{"compound": "TaFeRuIr", "space_group": "Pmmm", "method": "DFT (r2SCAN)", "tantalum 5d occupation number per atom": 3.9, "centroid of the occupied Ta 5d PDOS (EF = 0) [eV]": -3.50, "iron 3d occupation number per atom": 6.5, "centroid of the occupied Fe 3d PDOS (EF = 0) [eV]": -3.12, "ruthenium 4d occupation number per atom": 7.4, "centroid of the occupied Ru 4d PDOS (EF = 0) [eV]": -2.77}
{"compound": "IrBr3Cl", "space_group": "Cc", "method": "r²SCAN+rVV10", "iridium 5d occupation number per atom": 7.4, "centroid of the occupied Ir 5d PDOS (EF = 0) [eV]": -3.14, "bromine 4p occupation number per atom": 5.1, "centroid of the occupied Br 4p PDOS (EF = 0) [eV]": -2.99, "chlorine 3p occupation number per atom": 5.3, "centroid of the occupied Cl 3p PDOS (EF = 0) [eV]": -2.58}